First-principles data

DFT-r2SCAN predicts that the (100) surface of TcZn15Sn16As24N8 in P1 has a surface energy of 0.71 J/m². rMS-RPBEl gives a (11-20)-oriented surface of ZnPtSrBa in R3m, rhombohedral (4.4 Å slab) (remark: doubtful: it includes the strain energy of another functional's geometry) a surface energy of 0.45 J/m². DFT-r2SCAN predicts that a (010)-oriented surface of Al3In2PAs4 in Cm, monoclinic (6.1 Å slab) has a surface energy of 0.80 J/m². DFT-r2SCAN gives a (110)-oriented surface of Zn27O26S in F-43m, cubic a surface energy of 1.04 J/m². r2SCAN+rVV10 predicts that a (100)-oriented surface of Ga3OCl5 in P-1, triclinic has a surface energy of 0.16 J/m². DFT-r2SCAN predicts that a (110)-oriented surface of pyrite-type platinum diantimonide in Pa-3, cubic (outermost layer half a layer of Sb, subsurface PtSb) has a surface energy of 1.12 J/m². DFT-PBEsol predicts that a (100)-oriented surface of Ni2PdCoFe4 in I4mm, tetragonal (3.6 Å slab) has a surface energy of 2.54 J/m². DFT-r2SCAN predicts that a (101)-oriented surface of Cu2BaO3 in Cmmm, orthorhombic (outermost layer Cu2BaO3, subsurface Cu2BaO3) has a surface energy of 0.71 J/m². PET-OMat-S (machine-learned potential) predicts that a (100)-oriented surface of Ga4Ti2Ca in I4/mmm, tetragonal (6.8 Å slab) has a surface energy of 1.37 J/m². MS-B86bl predicts that a (100)-oriented surface of RhYPO in P4/nmm, tetragonal (3.9 Å slab) (remark: doubtful: it includes the strain energy of another functional's geometry) has a surface energy of 1.12 J/m². DFT-r2SCAN gives a (110)-oriented surface of NaKGeO3 in Pna2_1, orthorhombic (outermost layer Na, subsurface KO) a surface energy of 0.65 J/m². DFT-r2SCAN gives a (101)-oriented surface of Sc2GeSiO2 in P-4m2, tetragonal a surface energy of 0.93 J/m².